First-principles data

cubic Ir(111)/fcc Pd(111) junction, lattice match 2 by r²SCAN+rVV10 => work of separation W$_{sep}$ 4.26 J/m2, minimum interfacial distance 2.52 Å, contact potential difference 0.254 eV
tetragonal ZnSiAs$_2$(110)/α-SrTa$_2$O$_6$(001) junction by r²SCAN+rVV10 => work of separation W$_{sep}$ 0.628 J/m2, minimum interfacial distance 1.72 Å, interface dipole potential 1.22 eV
Fm-3m RbF(100) on Amm2 BaTiO3(100), fit 2 by r²SCAN+rVV10 => work of separation W$_{sep}$ 1.47 J/m2, minimum interfacial distance 2.02 Å, interface dipole potential -2.90 eV
C2/m Al2O3(100) on Pmmn CrSBr(001) by r²SCAN+rVV10 => work of separation W$_{sep}$ 0.239 J/m2, minimum interfacial distance 3.36 Å, interface dipole potential 0.116 eV
hexagonal Nb$_2$GaC(0001)/wurtzite-stannite Cu$_2$MgSiSe$_4$(110) junction by r²SCAN+rVV10 (remark: this method failed a lab check: work of separation) => work of separation W$_{sep}$ 2.53 J/m2
trigonal CaCd$_2$Sb$_2$(0001)/InSe(0001) (P6$_3$/mmc) junction by r²SCAN+rVV10 => work of separation W$_{sep}$ 0.32 J/m2, minimum interfacial distance 3.19 Å, interface dipole potential -0.05 eV
tetragonal CdGeAs$_2$(100)/cubic CaS(100) junction by r²SCAN+rVV10 => work of separation W$_{sep}$ 0.613 J/m2, minimum interfacial distance 2.46 Å, interface dipole potential 1.02 eV
trigonal Si$_3$N$_4$(10$\bar{1}$0)/trigonal HfS$_2$(0001) junction by r²SCAN+rVV10 => work of separation W$_{sep}$ 0.55 J/m2, minimum interfacial distance 2.30 Å, interface dipole potential 0.52 eV
tetragonal Sr$_2$ZnN$_2$(001)/kesterite Cu$_2$ZnSnS$_4$(001) junction, lattice match 2 by r²SCAN+rVV10 => work of separation W$_{sep}$ 1.38 J/m2, minimum interfacial distance 1.88 Å
Fm-3m YB12(111) on Fm-3m Au(111), fit 2 by r²SCAN+rVV10 => work of separation W$_{sep}$ 2.87 J/m2, minimum interfacial distance 2.20 Å, contact potential difference -0.390 eV
Ca(111) on top of AlN(11$\bar{2}$0) by r²SCAN+rVV10 (remark: this method failed its lab check) => work of separation W$_{sep}$ 2.05 J/m2, work of adhesion (limited to the metal's work of cohesion) 1.12 J/m2, contact angle θ 0 degrees
tetragonal MnAl(201)/cubic InSb(110) junction by r²SCAN+rVV10 (remark: this method failed a lab check: work of separation) => work of separation W$_{sep}$ 1.41 J/m2
I41/a BaWO4(101) on P42/mnm TiO2(101) by r²SCAN+rVV10 => work of separation W$_{sep}$ 0.877 J/m2, minimum interfacial distance 1.94 Å, interface dipole potential -2.05 eV
monoclinic As$_2$Se$_3$(010)/half-Heusler TmNiSb(110) junction by r²SCAN+rVV10 => work of separation W$_{sep}$ 1.26 J/m2, minimum interfacial distance 2.33 Å, interface dipole potential 0.875 eV
cubic Cu$_3$NbSe$_4$(110)/spinel Mg$_2$GeO$_4$(110) junction by r²SCAN+rVV10 => work of separation W$_{sep}$ 1.32 J/m2, minimum interfacial distance 1.79 Å, interface dipole potential 0.69 eV
F-43m AlSb(110) on I-42d AgGaTe2(110) by r²SCAN+rVV10 => ideal work of separation 1.13 J/m2, minimum distance across the interface 2.63 Å, interface dipole energy 0.01 eV
P-3m1 SrMg2As2(10-11) on Pnma GeS(100) by r²SCAN+rVV10 => work of separation W$_{sep}$ 0.58 J/m2, minimum interfacial distance 2.54 Å, interface dipole potential -0.62 eV
Fm-3m Pd(111) on P41212 TeO2(101) by r²SCAN+rVV10 (remark: this method failed a lab check: work of separation) => work of separation W$_{sep}$ 1.12 J/m2
I-42d ZnGeP2(101) on Pmc21 AlInN2(100) [wurtzite (11-20)] by r²SCAN+rVV10 => work of separation W$_{sep}$ 1.63 J/m2, minimum interfacial distance 1.69 Å, interface dipole potential 0.84 eV
aragonite-type LaBO$_3$(100)/rhombohedral ZnPtF$_6$(01$\bar{1}$2) junction by r²SCAN+rVV10 => work of separation W$_{sep}$ 0.85 J/m2, minimum interfacial distance 1.91 Å, interface dipole potential -1.74 eV
P4/mmm TiAlN2(001) [rock salt (100)] on Pa-3 CuS2(100) by r²SCAN+rVV10 => work of separation W$_{sep}$ 2.14 J/m2, minimum interfacial distance 2.44 Å, contact potential difference -3.69 eV
half-Heusler TmNiSb(110)/cubic SrO(100) junction by r²SCAN+rVV10 => work of separation W$_{sep}$ 0.970 J/m2, minimum interfacial distance 2.16 Å, interface dipole potential 2.41 eV
cubic Ca(100)/tetragonal SnO(001) junction by r²SCAN+rVV10 (remark: this method failed a lab check: work of separation) => work of separation W$_{sep}$ 0.56 J/m2
rhombohedral Ga$_2$O$_3$(0001)/rhombohedral Ge$_4$As$_2$Te$_7$(0001) junction by r²SCAN+rVV10 => work of separation W$_{sep}$ 0.561 J/m2, minimum interfacial distance 2.86 Å, interface dipole potential 1.06 eV
C2/m Zn2V2O7(111) on R3c LiNbO3(11-20) by r²SCAN+rVV10 => work of separation W$_{sep}$ 1.59 J/m2, minimum interfacial distance 1.91 Å, interface dipole potential 0.47 eV
F-43m InAs(110) on Pbca PdSe2(001) by r²SCAN+rVV10 => work of separation W$_{sep}$ 0.28 J/m2, minimum interfacial distance 3.24 Å, interface dipole potential -0.05 eV
Cu(111) on top of N-terminated Ta$_2$N(0001) by r²SCAN+rVV10 => work of separation W$_{sep}$ 1.98 J/m2, work of adhesion (limited to the metal's work of cohesion) 1.98 J/m2, contact angle θ 86.2 degrees, equilibrium interfacial distance d$_0$ 1.56 Å
Os(0001) on Ca-ended CaSnO3(010) (orthorhombic perovskite structure) by r²SCAN+rVV10 (remark: this method failed a lab check: a work of adhesion's change between two substrates) => work of separation W$_{sep}$ 1.17 J/m2, work of adhesion (limited to the metal's work of cohesion) 1.17 J/m2, contact angle θ 133 degrees
Fd-3m MgRh2O4(110) on P42/nmc HfO2(100) by r²SCAN+rVV10 => work of separation W$_{sep}$ 2.33 J/m2, minimum interfacial distance 1.96 Å, interface dipole potential 0.78 eV
Ti(0001) on top of Ta$_2$B(101) by r²SCAN+rVV10 => work of separation W$_{sep}$ 4.77 J/m2, work of adhesion (limited to the metal's work of cohesion) 4.77 J/m2, contact angle θ 11 degrees, equilibrium interfacial distance d$_0$ 1.78 Å
cubic Si(100)/hexagonal CaP(10$\bar{1}$0) junction by r²SCAN+rVV10 => work of separation W$_{sep}$ 1.98 J/m2, minimum interfacial distance 2.27 Å, interface dipole potential 1.99 eV
tetragonal NaMgAs(101)/orthorhombic InPO$_4$(112) junction by r²SCAN+rVV10 => work of separation W$_{sep}$ 1.04 J/m2, minimum interfacial distance 1.95 Å, interface dipole potential -1.64 eV